Simulation summary

Within r²SCAN, hexagonal YSe (P63/mmc) is found to have a K0 of 84 GPa. Experiment gives YSe (Fm-3m) a bulk modulus of 82 GPa.
Within r²SCAN, monoclinic Sn4Ni3 (C2/m) is found to have a K0 of 113 GPa.
Within vdW-DF-cx, tetragonal ZnLa2O2 (I4/mmm) is found to have a K0 of 65 GPa.
tetragonal ZnNiFe2P (P4/mmm) was studied in SOGGA (remark: not the ground state), where its K0 equals 131 GPa.
cubic ZnMn (Fd-3m) was studied in r²SCAN, where its K0 equals 92 GPa.
Ru2In3Pb (Pmna) was studied in MACE-MPA-0 (machine-learned potential), where its K0 equals 87 GPa.
Within r²SCAN, ScZr4B4C3 (P3m1) is found to have a K0 of 217 GPa.
tetragonal BiGa4Sb3 (I4mm) was studied in r2SCAN+D3(BJ) (remark: doubtful: it relaxed to a cell whose proportions differ from the given one's by over 8%), where its K0 equals 32 GPa.
orthorhombic Al3FeZr (Pnma) was studied in r²SCAN, where its K0 equals 109 GPa.
tetragonal SnAlGaMgAs4 (I-4) was studied in r2SCAN+rVV10, where its K0 equals 65 GPa.
Within r²SCAN, Ti4B2N (C2/m) is found to have a K0 of 201 GPa.
Sr2CoSi2O7 (P-421m) was studied in r2SCAN+U, where its K0 equals 96 GPa.
monoclinic Ir2Y2Si2C (C2/m) was studied in r²SCAN, where its K0 equals 151 GPa.
Within GGA-PBEsol, tetragonal Cd2Pd2Ba (I4/mmm) is found to have a K0 of 66 GPa.
Within GGA-PBEsol, CsMg2Zn2As3 (Pmmm) is found to have a K0 of 33 GPa.
Within r²SCAN, trigonal Ti3ScC2S2 (P3m1) is found to have a K0 of 173 GPa.
Within r2SCAN+U, rhombohedral OsCrNi2O6 (R-3) is found to have a K0 of 203 GPa.
mullite-type PbAlO4B was studied in r2SCAN+U+rVV10, where its K0 equals 93 GPa.
Within GGA-PBEsol, monoclinic Cr2MoTaC2 (Pm) is found to have a K0 of 291 GPa.
Within r²SCAN, orthorhombic CrTaB (Pnma) is found to have a K0 of 292 GPa.
Within r²SCAN, orthorhombic Dy2B4C (Immm) is found to have a K0 of 169 GPa.
tetragonal ZnNi2Zr2 (P4/mbm) was studied in r²SCAN, where its K0 equals 140 GPa.
tetragonal CuWTi2 (P4/mmm) was studied in r²SCAN, where its K0 equals 160 GPa.
Within SevenNet-l3i5 (machine-learned potential), orthorhombic Ni3MnTe2Se2 (Cmm2) is found to have a K0 of 58 GPa.
Within r²SCAN, orthorhombic TlPdAc (Pnma) is found to have a K0 of 69 GPa.
Within r²SCAN, tetragonal Ga2YSr (P4/mmm) is found to have a K0 of 47 GPa.
NiPtCu (P4/nmm) was studied in r²SCAN, where its K0 equals 210 GPa.
trigonal ZnLiNaTe2 (P3m1) was studied in r2SCAN+rVV10, where its K0 equals 30 GPa.
Within r²SCAN, rhombohedral Ni10O9 (R-3m) is found to have a K0 of 205 GPa.
Within r2SCAN+rVV10, Na2ZrBr6 (R-3) is found to have a K0 of 14 GPa.
orthorhombic TiCrAgS4 (I212121) was studied in r²SCAN, where its K0 equals 85 GPa.
Rb5H4Cl (Immm) was studied in GGA-PBEsol, where its K0 equals 13 GPa.